Simulation summary

Q: What does PBEsol give for HfSc2CaO6 in P-6m2, no. 187?
A: The cell volume (Z = 1) is 130.6 Å³.

Task: estimate the r2SCAN result for alpha-Zr2N2S.
Answer: conventional cell volume (5 atoms) 73.03 Å³ and volume per atom 14.61 Å³

Task: estimate the HSE06 result for HfSc2MgO6 in R3, no. 146.
Answer: unit cell volume (hexagonal axes, Z = 3) 346.5 Å³ and volume per atom 11.55 Å³

Task: estimate the SevenNet-l3i5 (machine-learned potential) result for NiMnGe in P6_3/mmc, no. 194.
Answer: unit cell volume 75.29 Å³ and number of formula units Z 2

Q: What does HSE06 give for NbInO4 in C2/m, no. 12?
A: The volume of the conventional unit cell (24 atoms) is 340.1 Å³.

Q: What does r²SCAN+rVV10 give for CaF2-type NiSi2?
A: The unit cell volume (12 atoms) is 155.2 Å³.

Q: What does r2SCAN give for BiCu4Ag4Sb3 in P-43m, no. 215?
A: The cell volume V is 238.4 Å³, the number of atoms in the cell is 12 and the volume per atom is 19.87 Å³.

Task: estimate the r²SCAN+U result for AlFeO3 in C2/m, no. 12.
Answer: unit cell volume (Z = 4) 202.0 Å³

Q: What does r2SCAN give for Mg2AgF5 in Cmcm, no. 63?
A: The unit-cell volume is 438.7 Å³, the number of atoms in the cell is 32 and the volume per atom is 13.71 Å³.

Task: estimate the r²SCAN+rVV10 result for LiCuBr2 in I41/amd.
Answer: unit cell volume (Z = 4) 311.2 Å³

Task: estimate the PET-MAD-S 1.6 (machine-learned potential) result for Al3GaAs3Sb in Pmm2, no. 25.
Answer: unit cell volume 195.8 Å³, number of formula units Z 1 and volume per atom 24.47 Å³

Q: What does MACE-MPA-0 (machine-learned potential) give for Mg3Cd2HgSe6 in P3m1?
A: The unit-cell volume is 346.0 Å³ and the number of formula units Z is 1.

Task: estimate the r2SCAN result for Ti4CoIrNi2Si4 in Pm.
Answer: unit cell volume 159.8 Å³, number of formula units Z 1 and volume per atom 13.32 Å³

Task: estimate the PBEsol result for Fe5Sb3As in Imm2.
Answer: cell volume (18 atoms) 273.8 Å³

Task: estimate the PET-MAD-S 1.6 (machine-learned potential) result for Au4SnGeSb2 in Cmmm.
Answer: unit cell volume (16 atoms) 356.5 Å³

Task: estimate the r²SCAN+D3(BJ) result for AlZn2AuLa in Imm2, no. 44.
Answer: volume of the unit cell 199.0 Å³ and number of formula units Z 2